With r²SCAN+rVV10, we obtain for the rhodium zirconium sulfide Rh2ZrS5 in Cmcm a total magnetic moment per formula unit of 0.00 μB.